First-principles data

r2SCAN+D3(BJ) predicts that Li₂H₄O₂BrI (space group Pmm2, #25) ([001] axis strained uniaxially by +1%) has a static relative permittivity of 11.4.